Computed values

crystal; symmetry; theory; remark; result
TiH3; Pm-3n; r²SCAN; -; net magnetic moment 0.00 μB per formula unit
HgPb2; I4/mmm, no. 139; r²SCAN; -; total spin moment 0.00 μB/formula unit
Fe2MnGa; Fm-3m, no. 225; OFR2; -; magnetic moment 0.00 μB per formula unit
MgNbRuIn; F-43m, no. 216; r²SCAN+rVV10; -; net moment 0.00 μB/formula unit
LaNb3O6; P6_322, no. 182; r²SCAN; -; total magnetic moment 0.00 μB/formula unit
KLiPbCl6; R3, no. 146; r²SCAN+rVV10; -; magnetic moment 0.00 μB/formula unit
CH3EuO7S; P4_1, no. 76; r²SCAN+rVV10; -; total spin moment per formula unit 6.00 μB
FeSe (iron(II) selenide); P6_3/mmc, no. 194; TM; not the ground state; total spin moment per formula unit 2.83 μB
BaAl2O3(TeO3); Pmn2_1, no. 31; r²SCAN; -; total spin moment 0.00 μB/formula unit
KEuGeS4; P2_1, no. 4; AM05; -; magnetic moment 6.00 μB/formula unit
TiPd6Ge3Si3; P-6m2, no. 187; r²SCAN; another spin order may be lower; magnetic moment 1.20 μB per formula unit
Rb2In3Br9; P-3m1, no. 164; r²SCAN+rVV10; -; magnetic moment 0.00 μB per formula unit
monoclinic FeC2O4·2H2O; -; r²SCAN; the magnetic order is undecided; net magnetic moment 4.00 μB per formula unit
MoGeO4; I4_1md, no. 109; r²SCAN; -; net moment per formula unit 2.00 μB
Zn(NO3)2 (zinc(II) nitrate); Pa-3, no. 205; r²SCAN+rVV10; -; total magnetic moment 0.00 μB per formula unit
NbCo5; Cmmm; GGA-PBEsol; -; net moment per formula unit 4.66 μB
9R-barium ruthenate; R-3m, no. 166; r²SCAN; -; total spin moment per formula unit 0.67 μB
joegoldsteinite (manganese thiochromite); -; B3LYP; -; total magnetic moment per formula unit 6.00 μB
PtZnSn; F-43m, no. 216; GGA-PBE; -; net moment 0.00 μB/formula unit
Pr5InAs4; Cmcm, no. 63; r²SCAN+rVV10; 4f moments left out; net moment per formula unit 0.00 μB
Sr5Si3F; I4/mcm, no. 140; r²SCAN; -; total magnetic moment 0.97 μB/formula unit
SbF5 (antimony pentafluoride); C2/c, no. 15; r²SCAN+rVV10; -; total magnetic moment 0.00 μB per formula unit
C15 LaRu2; Fd-3m; r²SCAN; the magnetic order is undecided; total spin moment per formula unit 0.30 μB
LuCu2O4; C2/c, no. 15; r²SCAN+U; -; net moment per formula unit 0.00 μB